Computed values

With r²SCAN, we obtain for KMgCl3 [P4/mbm] a mean Bader basin volume V_Bader of K of 21.4 Å3, a mean Bader basin volume V_Bader of Mg of 5.5 Å3 and a mean Bader basin volume V_Bader of Cl of 31.3 Å3. With r²SCAN, we obtain for monoclinic Bi3(O2)(PO4)3 [C2] a total magnetic moment per atom of 0.10 Bohr magnetons per atom. With r²SCAN+rVV10, we obtain for hexagonal Zr(10-10)/orthorhombic TaB(010), fit 2 a work of separation of 5.16 J m-2, a shortest interfacial contact distance of 2.69 Å and an interfacial contact potential of -0.534 eV. With PET-OMAD-S (machine-learned potential), we obtain for BaGa2Te4 [P4/nbm] a lowest ω_opt(Γ) (< 0 if imaginary) of 26.63 cm^-1, an average lattice thermal conductivity at 300 K of 1.227 W/m·K, a lattice contribution to the thermal conductivity normal to the c axis at 300 K of 0.949 W/m·K, a κL,c(300 K) of 1.784 W/m·K and a direction-averaged lattice contribution to the thermal conductivity at 300 K with every element isotopically pure of 1.240 W/m·K. With r²SCAN, we obtain for BaGeTeO6 [P312] a bulk modulus of 106 GPa. With r²SCAN, we obtain for orthorhombic PbAl2O4 [Ama2] a bulk modulus of 74 GPa. Calculations on triclinic C4H10I3NZr [P-1] with r²SCAN+rVV10 yield a K/μ of 1.49, a longitudinal elastic wave velocity (vl) of 2.22 km s⁻¹, a transverse elastic wave velocity vt of 1.32 km s⁻¹, an average sound velocity of 1.46 km s⁻¹, a T_Debye of 178 K and a κ_min of 0.45 W/m·K. Calculations on orthorhombic Sr2ScAlS5 [Cmc21] (at 300 K) with r²SCAN yield a lattice thermal conductivity along the a axis within a single 100 nm grain of 3.5 W/m·K, a grain-interior phonon thermal conductivity parallel to b at 100 nm grain size of 0.94 W/m·K and a phonon thermal conductivity in the c direction inside one 100 nm grain of 1.1 W/m·K. Calculations on triclinic C21H13CdNO4 [P-1] with r²SCAN+rVV10 shifted to the HSE06 gap yield an optical absorption edge at 1 μm⁻¹ (direct transitions only) of 3.59 eV, a calculated offset of the absorption onset above the band gap of 0.04 eV, an optical absorption edge at 10 μm⁻¹ (direct transitions only) of 3.67 eV, an α_direct at λ = 589 nm of 0.00 per μm and a limiting efficiency of a 0.5-micrometre-thick solar cell based on the direct absorption spectrum of 0.9 %. With HSE, we obtain for the Sc_Hf defect in O-Hf glass (33.3 at.% Hf, balance O) (mean over sites) (remark: this method missed its lab check; a learned potential made the glass) a vertical charge transition level above the VBM, charge 0 to -1 of 2.82 eV and an energy separation from the vertical 0 → -1 level up to the conduction band edge of 2.83 eV. Calculations on Ca2Cu2Ge [C2/c] with r²SCAN yield an abs. cross section per particle volume (small sphere in water, 400–700 nm) of 23 μm²/μm³ and an abs. cross section per particle volume (small sphere in water, 700–1350 nm) of 5.4 μm²/μm³. Calculations on orthorhombic Pd10CdGaAs2 [Pmmm] (+0.5% biaxial strain in the (100) plane) with r²SCAN yield a longest center-to-vertex distance in the Cd coordination polyhedron of 2.894 Å and an out-of-plane strain normal to (100) of -0.606 %. With r²SCAN, we obtain for orthorhombic YbPtGa [Pnma] (remark: metallic, and in good metals electrons carry most of the heat) a K/μ of 3.51, a longitudinal elastic wave velocity (vl) of 3.42 km s⁻¹, a transverse elastic wave velocity vt of 1.55 km s⁻¹, an average sound velocity of 1.75 km s⁻¹, a T_Debye of 195 K and a κ_min of 0.51 W/m·K. With r²SCAN+rVV10, we obtain for a tetragonal AgAlTe2(110)/cubic AlSb(110) heterostructure (remark: not checked against measurements) a ΔEv (AgAlTe2 relative to AlSb) of -0.41 eV and a ΔEc (AgAlTe2 relative to AlSb) of -0.09 eV. With r²SCAN, we obtain for Sc2CuIn8 [P4/mmm] an EFG Vzz (Sc) of -0.23 ×10²¹ V/m², an EFG asymmetry parameter η at the Sc site of 0.00, a magnitude of e²qQ/h at the Sc site of 1.22 MHz, a highest NQR transition frequency for Sc of 0.262 MHz, an EFG Vzz (Cu) of 0.87 ×10²¹ V/m² and an EFG asymmetry parameter η at the Cu site of 0.00. Calculations on CdFCl [R-3m] with LC-ωPBE yield a calculated energy gap of 9.99 eV.